Computed values

Task: estimate the WC result for rhombohedral TiTaC2 (R-3m).
Answer: unit cell volume (hexagonal axes, Z = 6) 253.0 Å³

Task: estimate the PET-OMAD-S (machine-learned potential) result for Ga5P2As2Sb (Imm2).
Answer: unit cell volume 453.4 Å³ and number of formula units Z 2

Task: estimate the r2SCAN result for orthorhombic Sr3Ir2In2 (Pbcm).
Answer: unit cell volume (Z = 4) 764.4 Å³

Task: estimate the PET-OMAD-S (machine-learned potential) result for MgLu3C (Pm-3m).
Answer: unit cell volume (Z = 1) 108.0 Å³ and volume per atom 21.59 Å³

Task: estimate the PET-OMAD-S (machine-learned potential) result for tetragonal Hf2SiGeS2 (P-4m2).
Answer: unit cell volume (6 atoms) 99.29 Å³ and volume per atom 16.55 Å³

Task: estimate the SevenNet-0 (machine-learned potential) result for InGa3As2Sb2 (Cmm2).
Answer: unit cell volume 452.7 Å³ and number of formula units Z 2

Q: What does r2SCANh give for RbPrO2 (R-3m)?
A: The unit cell volume (hexagonal axes, 12 atoms) is 230.6 Å³.

Q: What does r2SCAN give for orthorhombic BeSiC (Cmcm)?
A: The unit cell volume (Z = 4) is 120.5 Å³.